Q: What does r2SCAN+rVV10 give for CaLa2SnN in P4/mmm?
A: The imaginary part of the interband dielectric function at 0.5 eV is 16, the imaginary part of the interband dielectric function at 0.75 eV is 12, the imaginary part of the interband dielectric function at 1 eV is 10, the imaginary part of the interband dielectric function at 1.25 eV is 7.5, the imaginary part of the interband dielectric function at 1.5 eV is 7.3 and the imaginary part of the interband dielectric function at 2 eV is 10.

Task: estimate the r²SCAN result for ZnPdTeO6 in P-31c.
Answer: electron eff. mass (ab plane) 1.1 m₀ and electron m* (∥ c) 2.1 m₀

Task: estimate the r²SCAN result for Zr3GaO in Cmcm.
Answer: rms atomic displacement of zirconium per Cartesian direction at 298 K 0.065 Å, rms atomic displacement of gallium per Cartesian direction at 298 K 0.073 Å and rms atomic displacement of oxygen per Cartesian direction at 298 K 0.073 Å

Task: estimate the r²SCAN result for Ba2Pd3In6 in P-62m.
Answer: mean atoms-in-molecules (AIM) charge on Ba 1.27 e, mean atoms-in-molecules (AIM) charge on Pd -0.93 e and mean atoms-in-molecules (AIM) charge on In 0.04 e

Task: estimate the r²SCAN result for half-Heusler DyAuPb.
Answer: imaginary part of the interband dielectric function at 3 eV 14 and imaginary part of the interband dielectric function at 5 eV 7.9

Q: What does r²SCAN give for Ca3Mg7Ag2 in R-3m?
A: The mean atoms-in-molecules (AIM) charge on Ca is 1.29 e, the mean atoms-in-molecules (AIM) charge on Mg is 0.34 e and the mean atoms-in-molecules (AIM) charge on Ag is -3.14 e.

Q: What does PBEsol give for a (001) surface slab of ZrS2 (approximately 13 Å thick, with O on the outermost S sites)?
A: The calculated direct band gap is 0.468 eV.

Task: estimate the r2SCAN+rVV10 result for Na2CdSnSe2S2 in C2.
Answer: energy separation between the two highest valence bands 0.08 eV

Q: What does r²SCAN give for CuAgAl in I4mm?
A: The wavelength of the reflectance dip is 550 nm and the dip reflectivity R_dip is 55 %.

Task: estimate the r2SCAN+rVV10 with HSE06 band edges result for monolayer YOI stacked on monolayer Cu2WS4.
Answer: conduction-band offset (top layer minus the bottom layer) 1.46 eV

Task: estimate the r²SCAN result for SrMo6S8 in R-3.
Answer: absorption cross section per particle volume (C_abs/V) for a small sphere immersed in water, 400 to 700 nm 6.9 μm²/μm³ and absorption cross section per particle volume (C_abs/V) for a small sphere immersed in water, 700 to 1350 nm 1.4 μm²/μm³

Q: What does r2SCAN + SOC give for CaAgSb in Pnma (remark: The undoped crystal's own electrons and holes change the coefficient by 10 μV/K or more up to 10¹⁸ per cm³ at 300 K, up to 10¹⁹ at 600 K and up to 10¹⁹ at 900 K, and the second set's often at heavier doping and lower temperature too. Those values hang on the gap, and on giving electrons and holes the same relaxation time. r2SCAN usually makes a gap too narrow. HSE06 gives these bands a gap of 0.33 eV)?
A: The σaa/τ at zero doping and T = 600 K is 0.51 ×10¹⁸ per Ω m s, the σaa/τ at zero doping and T = 900 K is 1.3 ×10¹⁸ per Ω m s, the intrinsic b-axis conductivity per unit relaxation time (σb/τ) at room temperature is 0.34 ×10¹⁸ per Ω m s, the intrinsic b-axis conductivity per unit relaxation time (σb/τ) at T = 600 K is 2.2 ×10¹⁸ per Ω m s and the intrinsic b-axis conductivity per unit relaxation time (σb/τ) at T = 900 K is 4.9 ×10¹⁸ per Ω m s.